kröhnkite-type Na$_{2}$Mn(SO$_{4}$)$_{2}$·2H$_{2}$O; r2SCAN+U and HSE06; ion-clamped dielectric constant: 2.39; ε$_{0}$ − ε$_{∞}$: 5.15; refraction index: 1.55; birefringence Δn: 0.025; sub-bandgap reflectance: 0.046; electronic polarizability: 14.9 Å³ per formula unit [measured: refractive index 1.553 (at 589 nm, greatest principal value)]
Al$_{2}$TeSe$_{2}$ [I4$_{1}$md, tetragonal]; HSE06; ion-clamped dielectric constant: 5.45; refraction index: 2.33; birefringence Δn: 0.060; sub-bandgap reflectance: 0.160; electronic polarizability: 20.1 Å³ per formula unit